{"formula": "CuSiAsSe", "sg": "R3m", "case": "on the lattice of CuSiAsS", "xc": "DFT-PBEsol", "minimum optical phonon frequency ω_min at the Γ point (imaginary modes negative) [cm⁻¹]": 45.05}
{"formula": "TiCo2Al5", "sg": "P2/m", "xc": "DFT (LDA)", "cell volume per atom [Å3/atom]": 13.3}
{"formula": "CuLi2Sb", "sg": "F-43m, cubic", "case": "temperature: 600, bands: hse06, carriers: holes, doping: 19", "xc": "strained cells' stresses (r2SCAN+rVV10)", "longitudinal elastic constant supplied to AMSET [GPa]": 114}
{"formula": "Cr4InAgTe8", "sg": "F-43m, cubic", "xc": "r2SCAN+rVV10", "N(EF) [per eV per atom]": 0.033}
{"formula": "Sc4C3", "sg": "I-43d, cubic", "xc": "r2SCAN+SOC", "remark": "The undoped crystal's own electrons and holes change the coefficient by 10 μV/K or more up to 10¹⁸ per cm³ at 600 K and up to 10¹⁹ at 900 K, and the second set's often at heavier doping and lower temperature too. Those values hang on the gap, and on giving electrons and holes the same relaxation time. r2SCAN usually makes a gap too narrow. HSE06 gives these bands a gap of 1.01 eV", "undoped conductivity σ divided by scattering time τ at 300 K [×10¹⁸ per Ω m s]": 3.7e-05, "undoped conductivity σ divided by scattering time τ at 600 K [×10¹⁸ per Ω m s]": 0.032, "undoped conductivity σ divided by scattering time τ at 900 K [×10¹⁸ per Ω m s]": 0.44}
{"formula": "GaIn2BAs4", "sg": "I-42m, tetragonal", "xc": "DFT (r2SCAN)", "cell volume per atom [Å3/atom]": 22.8}
{"formula": "Bi4AuPd15", "sg": "P4/mmm, tetragonal", "xc": "DFT (r2SCAN)", "total DOS at the Fermi energy calculated with SOC [per eV per atom]": 0.35}
{"formula": "ZnCd2O3", "sg": "Imm2, orthorhombic", "xc": "r2SCAN+SOC", "remark": "The undoped crystal's own electrons and holes change the coefficient by 10 μV/K or more up to 10¹⁸ per cm³ at 300 K, up to 10²⁰ at 600 K and up to 10²⁰ at 900 K, and the second set's often at heavier doping and lower temperature too. Those values, of which some even have their sign reversed, hang on the gap, and on giving electrons and holes the same relaxation time. r2SCAN usually makes a gap too narrow. HSE06 gives these bands a gap of 1.25 eV", "undoped thermopower at 300 K with ∇T along c [μV K⁻¹]": -296, "undoped thermopower at 600 K with ∇T along c [μV K⁻¹]": -146, "undoped thermopower at 900 K with ∇T along c [μV K⁻¹]": -107}
{"formula": "Ni4VNb", "sg": "C2/m, monoclinic", "xc": "DFT (r2SCAN)", "cell volume per atom [Å3/atom]": 12.0}
{"formula": "1L-PtSTe/1L-Mo0.25W0.75S2", "xc": "r2SCAN+rVV10", "interface binding energy [meV/Å²]": 16.1, "d_int [Å]": 3.66, "dipole-induced potential step at the interface [eV]": -0.0960}
{"formula": "gallium vanadate", "sg": "C2/m, monoclinic", "case": "vanadium-site Si (Si_V)", "xc": "r2SCAN with HSE06 band edges", "E_ZPL (electron capture, initial charge 0) [eV]": 2.36, "structural relaxation energy after a defect of charge 0 captures an electron [eV]": 0.96, "avg. phonon energy (e⁻ capture at q = 0) [meV]": 65, "lower limit of the Huang-Rhys parameter for electron capture at q = 0": 14.7, "classical activation energy for non-radiative electron capture by a centre of charge 0 [eV]": 0.52, "vertical emission energy for radiative electron capture by the 0 state [eV]": 1.41}
{"formula": "TaZrN", "sg": "P4/nmm, tetragonal", "xc": "DFT (r2SCAN)", "elongation of the equilibrium morphology": 1, "equilibrium morphology flatness": 1.132, "fractional area of the dominant set of symmetry-equivalent faces on the Wulff polyhedron [%]": 41, "area-averaged γ of the equilibrium crystal shape (ECS) [J m-2]": 2.08, "formation energy of a 5 nm nanoparticle [eV/atom]": -1.014, "sphericity Ψ of the equilibrium particle shape": 0.87}